Calculated properties

Ni₅GeP (P4/mmm, tetragonal)
functional: r²SCAN
formation energy: -0.4 eV per atom

PbSnSe₃ (P4/mbm, tetragonal)
functional: DFT-LDA
remark: doubtful: it includes the strain energy of another functional's geometry
formation energy: -0.2 eV per atom

AcZn2VN4 (I-42m)
functional: HSE
formation energy: -0.7 eV per atom

ordered SnTe₀.₈₇₅S₀.₁₂₅ (R3m, rhombohedral)
functional: r²SCAN+rVV10
formation energy: -0.3 eV per atom

LaAs₂ (lanthanum diarsenide) (Cc, monoclinic)
functional: r²SCAN
formation energy: -1.2 eV per atom

TiRuIr2Si5 (P3m1)
functional: MS2
remark: doubtful: it includes the strain energy of another functional's geometry
formation energy: -0.4 eV per atom

C₂H₁₂F₆N₆Ti (C2/m, monoclinic)
functional: SevenNet-0+D3(BJ) (machine-learned potential)
formation energy: -1.2 eV per atom

Mg₃YPd₄ (P4/mmm, tetragonal)
functional: GGA-PBEsol
formation energy: -0.7 eV per atom

MoRh₂Al₃ (P4/mmm, tetragonal)
functional: DFT-LDA
remark: doubtful: it includes the strain energy of another functional's geometry
formation energy: -0.7 eV per atom

ZnHfN₂ (P3m1, trigonal)
functional: HSE
formation energy: -1.1 eV per atom

pyrite-type ruthenium diselenide
functional: LAK
remark: doubtful: it includes the strain energy of another functional's geometry
formation energy: -0.5 eV per atom
experiment: formation enthalpy = -38.6 kcal/mol, or -0.558 eV/atom (298 K)

Ag₂CdSnSeS₃ (Cm, monoclinic)
functional: r²SCAN+rVV10
formation energy: -0.4 eV per atom

1T-titanium ditelluride (P3̄m1, trigonal)
functional: vdW-DF3-opt2
formation energy: -0.7 eV per atom
experiment: formation enthalpy = -50.9 kcal/mol

ScNbSi (P4/nmm, tetragonal)
functional: PET-OMat-S (machine-learned potential)
formation energy: -0.6 eV per atom

PdPt₂Ni₈ (C2/m, monoclinic)
functional: HSE
remark: doubtful: it includes the strain energy of another functional's geometry
formation energy: -0.2 eV per atom

ZnScInS₄ (Imma, orthorhombic)
functional: r²SCAN
formation energy: -1.3 eV per atom